r2SCAN+rVV10 predicts that KScTe2 [R-3m] has a density of 4.41 g/cm³ and a cohesive energy of 4.02 eV/atom.
r2SCAN+U predicts that Mn3O4 [No. 55] has a density of 5.29 g/cm³ and an energy above competing phases of 78 meV/atom. In the lab, Mn3O4 (hausmannite, I41/amd) shows a density of 4.7 g/cm³.
r²SCAN gives Nb3Re2 [P4/mmm] a density of 13.04 g/cm³, a cohesive energy of 7.18 eV/atom and a states at Fermi level of 0.38 per eV per atom.
r2SCAN+U predicts that Fe3O4 [No. 74] has a density of 5.11 g/cm³. As measured, Fe3O4 (magnetite, inverse spinel, Fd-3m) has a density of 5.18 g/cm³.
r²SCAN predicts that InPt2Y [No. 225] has a density of 12.76 g/cm³, an energy above competing phases of 85 meV/atom, a cohesive energy of 5.46 eV/atom and a states at Fermi level of 0.42 per eV per atom.
r2SCAN+rVV10 predicts that SnCu3Mn5Ti [No. 8] has a density of 7.28 g/cm³, a cohesive energy of 3.88 eV/atom and a states at Fermi level of 0.41 per eV per atom.
r²SCAN gives NaNiCoO4 [P2/m] a density of 4.61 g/cm³ and a cohesive energy of 4.48 eV/atom.
r²SCAN gives alpha-BeSO4 a density of 2.50 g/cm³, an energy above competing phases of -185 meV/atom and a cohesive energy of 5.00 eV/atom. Experimentally, it has a density of 2.5 g/cm³ (tetragonal, 298 K).